First-principles data

[HSE06 hybrid DFT] Au2Cl3Cs6H [C2/m]: calculated direct band gap = 3.36 eV, calculated Eg (with SOC) = 3.31 eV, calculated minimum direct band gap with spin-orbit coupling = 3.31 eV
[HSE06+SOC] BaAgAuGeSe4 [C2], electrons: Seebeck coefficient at 600 K and a carrier concentration of 1e+18 cm⁻³ = -491 μV K⁻¹, Seebeck coefficient at 600 K and a carrier concentration of 1e+19 cm⁻³ = -297 μV K⁻¹, Seebeck coefficient at 600 K and a carrier concentration of 1e+20 cm⁻³ = -134 μV K⁻¹, Seebeck coefficient at 600 K and a carrier concentration of 1e+21 cm⁻³ = -70 μV K⁻¹
[r2SCAN, with independent particles] Al3CuIr [P3m1]: optical constant k of the film at 365 nm = 2.31, n_film(365 nm) = 2.78
[r2SCAN+rVV10] TaRuSb(110) on top of La2Zr2O7(110): work of interfacial separation = 1.20 J m⁻², shortest nearest-neighbor distance across the interface = 1.92 angstrom, interface dipole Δ = 1.52 eV
[r2SCAN+rVV10] ZnSnSb2(110) on top of CdZnTe2(100) [zincblende (110)]: work of separation (WoS) = 0.99 J m⁻², distance between the closest film and substrate atoms = 2.59 angstrom, interface dipole Δ = -0.05 eV
[r2SCAN+rVV10] Cl6KNaOs [P312]: absolute value of the spin moment μS at the Os site (SOC included) = 1.10 μ_B
[PET-OMAD-S (machine-learned potential)] AuGa2SrZn [I-4m2]: G_Hill = 28.41 GPa, Young's modulus E in the Hill approximation = 74.24 GPa, single-crystal elastic constant C11 = 111.3 GPa, single-crystal elastic constant C12 = 22.33 GPa, single-crystal elastic constant C13 = 51.30 GPa, single-crystal elastic constant C33 = 109.0 GPa
[r2SCAN with HSE06 band edges] α-BiO4Ta, V_O defect, site multiplicity 8, Wyckoff letter e, coordinates 0.14 0.7 0.01 (remark: further charges may be stable): ε(2+/2-) − Ev = 3.52 eV, Ec − ε(2+/2-) = 0.94 eV
[r2SCAN meta-GGA] Ba3MoO6 [C2/m]: atomic volume = 16.9 Å³ per atom
[r2SCAN meta-GGA] Cl2O8Se2Sr2 [C2/m]: convex hull distance ΔE_hull = 88 meV atom⁻¹, cohesive energy per atom = 3.94 eV per atom, theoretical density = 3.23 g/cm^3
[rVV10] Cl6InP [P312]: harmonic average of the effective mass of holes over crystal directions = 1.520 m_e
[r2SCAN meta-GGA] Ag2Ge13O24 [Pm]: atomic volume = 10.3 Å³ per atom
[r2SCAN+rVV10] Br8CaNa3Rb3 [R-3m]: atomic volume = 33.8 Å³ per atom
[r2SCAN+U] GaVF6 [R-3]: Ga RMS displacement per axis at 298 K = 0.073 angstrom, V RMS displacement per axis at 298 K = 0.071 angstrom, F RMS displacement per axis at 298 K = 0.102 angstrom
[rev-vdW-DF2] PtSbSr [P-6m2]: DOS within ~0.2 eV of EF = 0.511 states/eV per atom, Fermi velocity averaged over the Fermi surface = 5.975 10⁵ m/s
[r2SCAN+rVV10] CoSr2I6 [C2/m]: lowest zone-center optical phonon frequency (negative if imaginary) = -66.53 cm^-1
[r2SCAN+rVV10 with HSE06 band edges] AsIn, N_As defect, Δμ at the growth limit of lowest defect ΔHf: formation energy ΔEf with the Fermi level at the center of the bandgap = 1.73 eV
[r2SCAN meta-GGA] FeMnTiW [F-43m]: bare Drude plasma energy = 3.64 eV, energy of the lowest plasmon mode = 10.97 eV, total solar absorptance of an opaque surface = 40 %, daylight transmittance of a 10 nm film = 10 %, mean imaginary part of the interband dielectric function from 800 to 2500 nm = 40
[RS-DDH] C3Lu2N6 [C2/m]: calculated electronic band gap = 4.16 eV
[r2SCAN meta-GGA] PdPt2Zr [P4/mmm]: maximum ρλ over the transport axes = 57.5 ×10⁻¹⁶ Ω m²
[r2SCAN meta-GGA] Cd3Mg2S3Se2 [Imm2], +0.5% uniaxial strain parallel to [001]: calculated Eg (direct) = 1.865 eV
[GGA-PBEsol] Al2C3Ta [P-3m1]: lowest zone-center optical phonon frequency (negative if imaginary) = 69.81 cm^-1
[GGA-PBEsol] Cd2Mg3S3Se2 [Imm2], (010) in-plane biaxial strain of -1.6%: CBM effective mass = 0.18 m_e
[r2SCAN+rVV10] P63/mmc MoS2(0001) on P42/mnm MnO2(110): work of interfacial separation = 0.435 J m⁻², shortest nearest-neighbor distance across the interface = 3.01 angstrom, interface dipole Δ = -1.68 eV